First-principles data

Formula & Symmetry & Theory & Interband part of Im ε(ω) at a photon energy of 3 eV & Interband part of Im ε(ω) at a photon energy of 5 eV \\
\hline
Sn$_2$La$_4$C & I4/mmm & DFT (r2SCAN) & 10 & 8.3 \\